DFT results

| Compound | Space group | Functional | ΔHf [eV atom⁻¹] |
|---|---|---|---|
| La(SeO3)2 | C2/c | r2SCAN | -1.6 |